Computed values

## Ta3SeBr4Cl3 (P3m1)
r²SCAN+rVV10 results
E_form: -1.26 eV/atom

## LaInO3 (R3c)
r²SCAN results
E_form: -2.77 eV/atom

## BeZn4Se2Te3 (R3m)
HSE results
E_form: -0.66 eV/atom

## Rb2CuCl4 (Cmce)
BEEF-vdW results
E_form: -1.51 eV/atom

## NbMnFe (Imma)
r²SCAN results
E_form: -0.02 eV/atom

## Mg2Pd2In3 (C2/m)
r²SCAN results
E_form: -0.47 eV/atom

## Ta3RuN4 (P-6m2)
r²SCAN-L results
E_form: -0.73 eV/atom

## TlPbGaF6 (P312)
r²SCAN results
E_form: -2.55 eV/atom

## MoNi12Sb3 (P4/mmm)
r²SCAN results
E_form: -0.05 eV/atom

## Sc8Zr2ZnHg (I4/mmm)
r²SCAN+SOC results
E_form: -0.14 eV/atom

## TiFe2Si3 (Cmmm)
r²SCAN results
E_form: -0.12 eV/atom

## Ag4SiGeSe5S (Cm)
DFT-LDA results
remark: doubtful: it includes the strain energy of another functional's geometry
E_form: -0.12 eV/atom